Computed values

Zr3Ru4Sb (R-3m) by DFT (r2SCAN) => real part ε$_{1}$ of the complex permittivity for 633 nm light 13, Im(ε) at 633 nm 21
Mg$_{2}$CaAs$_{2}$ (P$\bar{3}$m1), Mg vacancy (VMg) by r2SCAN with HSE06 band edges => acceptor ionization energy (0/-) 0.03 eV, (0/-) CTL below the CBM 1.88 eV, (-/2-) CTL above the VBM 0.11 eV, (-/2-) CTL below the CBM 1.80 eV
AuAgZr (P$\bar{6}$m2) by DFT (r2SCAN) => maximum ρλ over the transport axes 12.3 ×10⁻¹⁶ Ω m²
SrRhGe2 (Cmcm) by r2SCAN with the coupling to phonons => electronic heat capacity coefficient γ$_{el}$ (r2SCAN functional) 7.34 mJ/(mol K²)
Sn$_{2}$HgMgAs$_{4}$ (I$\bar{4}$), antisite Mg on the Hg sublattice (MgHg), in the growth environment that most promotes this defect by r2SCAN+rVV10 with HSE06 band edges (remark: Its formation energy is below zero at every Fermi level, so either the crystal takes up this defect in bulk, or a competing phase that would limit it isn't listed) => ΔH$_{f}$ (E$_{F}$ = E$_{VBM}$ + E$_{g}$/2) -0.13 eV
CsCl-type TlBr by B3LYP => high-frequency dielectric constant ε$_{∞}$ 4.65; vs observed: electronic permittivity = 5.4 (from n squared)
Mn$_{2}$Sr$_{2}$BaO$_{8}$ (R3m) by DFT-PBEsol => computed band gap 0.97 eV
CaMo2O4 (I41/amd), +2.4% uniaxial strain along [100] by hybrid DFT (HSE06) => lowest ω$_{opt}$(Γ) (< 0 if imaginary) -114.5 cm⁻¹
Ti$_{3}$CuLa$_{2}$Sr$_{2}$O$_{12}$ (P4/mmm) by DFT (r2SCAN) => K$_{0}$ 135 GPa
GaTi$_{2}$Sb$_{3}$ (P$\bar{4}$m2) by DFT (r2SCAN) => DOS at the Fermi level (SOC included) 0.43 per eV per atom
Hg$_{11}$InCa$_{20}$ (Cmm2) by DFT (r2SCAN) => mean density of states in a window of roughly ±0.4 eV centred on E$_{F}$ 0.822 states/eV per atom
GaLa$_{2}$Si (P2$_{1}$/m) by DFT (r2SCAN) => plasma energy 2.27 eV, root mean square (RMS) electron velocity on the Fermi surface 3.63 ×10⁵ m/s, product of resistivity and mean free path 37.5 ×10⁻¹⁶ Ω m², smallest principal plasma frequency 1.22 eV, largest principal value of ω$_{p}$ 3.19 eV, resistivity scaling figure of merit ρλ for the best axis 20.1 ×10⁻¹⁶ Ω m²
ZnP4 (P21/c) by DFT (r2SCAN) => computed band gap 0.29 eV
Ta$_{2}$Co$_{2}$LaSr$_{3}$O$_{12}$ (P1) by r2SCAN+U => formation energy from the elements -2.98 eV per atom
ZnC2O4 (P21/c) by DFT (r2SCAN) => K$_{0}$ 55 GPa
YSe(100) [Fm$\bar{3}$m] on Y$_{2}$SiO$_{5}$(10$\bar{1}$) [C2/c] by r2SCAN+rVV10 (remark: this method failed a lab check: work of separation) => work of interfacial separation 0.831 J m-2